yttrium disulfide in C2/m
functional: r2SCAN+D3(BJ)
conventional cell volume (12 atoms): 271.6 Å³